Calculated properties

crystal	space group	system	functional	remark	result	measured
hexagonal lithium phosphide	P63/mmc, #194	(11-20) biaxial strain, ε∥ = +2%, ε⊥ = 0	r²SCAN	-	harmonic average of the effective mass of holes over crystal directions 0.608 m_e; E_strained − E_unstrained 3.618 meV/atom; average in-plane stress (σxx + σyy)/2 (tensile > 0) 1.924 GPa	-
anti-CdCl2-type cesium monoxide	R-3m, #166	-	PBEsol	-	harmonic average of the effective mass of holes over crystal directions 2.311 m_e; Voigt–Reuss–Hill shear modulus 3.31 GPa; VRH-averaged elastic modulus E 8.47 GPa; elastic stiffness c11 23.06 GPa; elastic stiffness c12 7.13 GPa	-
InAlPAs	Pmm2, #25	(001) biaxial strain, ε = -1.5%	PBEsol	-	harmonic average of the effective mass of holes over crystal directions 0.179 m_e; Voigt–Reuss–Hill shear modulus 34.87 GPa; VRH-averaged elastic modulus E 90.50 GPa; E_strained − E_unstrained 3.477 meV/atom; average in-plane stress (σxx + σyy)/2 (tensile > 0) -1.534 GPa	-
Lu2Ge2O5	P-3m1	-	BLYP	-	harmonic average of the effective mass of holes over crystal directions 1.866 m_e	-
BaSe3	P-421m	-	LDA	-	harmonic average of the effective mass of holes over crystal directions 0.665 m_e	-
CaZnCl4	P2/m, #10	-	LDA	doubtful	harmonic average of the effective mass of holes over crystal directions 1.850 m_e	-
AlBP2	P3m1, #156	(11-20) biaxial strain, ε = -0.5%	LDA	doubtful: the gap is so narrow that the bands may be inverted	harmonic average of the effective mass of holes over crystal directions 0.410 m_e	-
lead(II) telluride	P63/mmc, #194	-	optB86b-vdW	-	harmonic average of the effective mass of holes over crystal directions 0.217 m_e	PbTe (halite, Fm-3m): hole mass 0.14 m_e (density-of-states)
perovskite KZnF3	Pm-3m	-	PBEsol	doubtful	harmonic average of the effective mass of holes over crystal directions 1.137 m_e	-
rutile TiO2	P42/mnm	+0.75% biaxial strain in the (001) plane	GFN1-xTB (tight binding)	-	harmonic average of the effective mass of holes over crystal directions 0.876 m_e; E_strained − E_unstrained 0.741 meV/atom; average in-plane stress (σxx + σyy)/2 (tensile > 0) 1.694 GPa	unstrained TiO2 (anatase, I41/amd): hole mass 0.8 m_e
Al3NP2	P3m1	-	TPSS	-	harmonic average of the effective mass of holes over crystal directions 0.376 m_e	-
wurtzite boron phosphide	P63mc, #186	(11-20) biaxial strain, ε = +2.4%	SCAN	-	harmonic average of the effective mass of holes over crystal directions 0.355 m_e; E_strained − E_unstrained 17.38 meV/atom; average in-plane stress (σxx + σyy)/2 (tensile > 0) 10.40 GPa	-
YScGa2N4	P4mm, #99	in the unit cell of YScIn2N4	LDA	-	harmonic average of the effective mass of holes over crystal directions 0.292 m_e	-
zinc-blende aluminium phosphide	F-43m, #216	(001) biaxial strain, ε = -0.5%	revPBE+D3	-	harmonic average of the effective mass of holes over crystal directions 0.347 m_e; E_strained − E_unstrained 0.417 meV/atom; average in-plane stress (σxx + σyy)/2 (tensile > 0) -0.654 GPa	-
zinc-blende aluminum arsenide	F-43m, #216	(110) biaxial strain, ε = -1.6%	WC	-	harmonic average of the effective mass of holes over crystal directions 0.238 m_e	-
cubic potassium bismuthide	-	-	PBEsol	doubtful: the gap is so narrow that the bands may be inverted	harmonic average of the effective mass of holes over crystal directions 0.147 m_e	-